DFT-r2SCAN run on LuBi2O4Br (space group P4/mmm) finished: electron mass (in the ab plane) = 0.22 m_e, electron mass (along c) = 0.45 m_e
DFT-r2SCAN run on BaSi2O5 (space group Pnma) finished: electron mass (along c) = 0.48 m_e, electron mass (along a) = 0.49 m_e, electron mass (along b) = 0.50 m_e
r2SCAN+rVV10 run on Ge4As2Te7 (space group R-3m) finished: electron mass (in the ab plane) = 0.11 m_e, electron mass (along c) = 0.66 m_e
DFT-r2SCAN run on Cr-Al compound Cr5Al (space group Cmmm) finished: electron mass (along a) = 0.66 m_e, electron mass (along c) = 1.0 m_e, electron mass (along b) = 1.0 m_e
r2SCAN+rVV10 run on C11H20N2O4 (space group P-1) finished: electron mass (at 24° from the normal to the bc plane) = 0.90 m_e, electron mass (at 15° from [1−10]) = 1.0 m_e, electron mass (at 13° from c) = 3.1 m_e
DFT-r2SCAN run on RbAg2F4 (rubidium silver fluoride) (space group C2/c) finished: electron mass (at 10° from the normal to the ab plane) = 10 m_e, electron mass (along b) = 11 m_e, electron mass (at 10° from a) = 20 m_e
r2SCAN+rVV10 run on Rb3Ba2US6 (rubidium barium uranium sulfide) (space group C2/m) finished: electron mass (at 10° from [101]) = 5.8 m_e, electron mass (along b) = 6.2 m_e, electron mass (at 12° from [10−1]) = 6.3 m_e
DFT-r2SCAN run on CsTcF8 (cesium technetium fluoride) (space group P4/nmm) finished: electron mass (along c) = 4.0 m_e
DFT-r2SCAN run on Ca2HoSbO6 (space group R3) finished: electron mass (in the ab plane) = 0.49 m_e, electron mass (along c) = 0.46 m_e
DFT-r2SCAN run on Pr2MoO6 (praseodymium molybdenum oxide) (space group I4_1/acd) finished: electron mass (in the ab plane) = 2.8 m_e
r2SCAN+rVV10 run on RbPuI4 (rubidium plutonium iodide) (space group C2/m) finished: electron mass (along b) = 2.5 m_e
r2SCAN+U run on Mg14ZnMnO16 (space group Pmmm) finished: electron mass (along a) = 0.37 m_e, electron mass (along b) = 0.37 m_e, electron mass (along c) = 0.39 m_e